Crystal & Symmetry & Theory & Result \\
\hline
AgCuTlInTe$_{4}$ & I$\bar{4}$ & PBEsol & unit cell volume 508.5 Å³; number of formula units Z 2 \\
Be2F3I & Cm & PBEsol+D3(BJ) & unit cell volume 219.1 Å³; number of atoms in the cell 12 \\
Mn$_{2}$Fe$_{2}$AsSe$_{2}$ & P2$_{1}$/m & r²SCAN & unit cell volume (14 atoms) 245.0 Å³; volume per atom 17.50 Å³ \\
CuZn$_{4}$ & C2/m & PBE & unit cell volume 280.4 Å³; number of atoms in the cell 20 \\
MgCu$_{4}$P$_{2}$ & C2/m & PBEsol & unit cell volume 187.8 Å³; number of atoms in the cell 14 \\
In$_{2}$TiCl$_{6}$ & C2/m & optB88-vdW & unit cell volume (18 atoms) 485.7 Å³; volume per atom 26.98 Å³ \\
Y$_{2}$CuZnSb$_{2}$O$_{2}$ & P$\bar{4}$m2 & PBEsol+U & unit cell volume 147.5 Å³; number of formula units Z 1 \\
AlN & P4$_{2}$/mnm & vdW-DF-cx & unit cell volume 88.34 Å³; number of atoms in the cell 8 \\
Fe$_{3}$Al$_{2}$Si$_{4}$ & Cmcm & PBEsol & unit cell volume (36 atoms) 438.5 Å³ \\
Fe2CoPt & Amm2 & MACE-MPA-0 (machine-learned potential) & unit cell volume 309.7 Å³; number of atoms in the cell 24 \\
GeSeS$_{2}$ & P$\bar{1}$ & r²SCAN & unit cell volume 687.1 Å³; number of formula units Z 6; volume per atom 28.63 Å³ \\
SrCd2Ge2 & I4/mmm & optB88-vdW & unit cell volume (10 atoms) 252.8 Å³ \\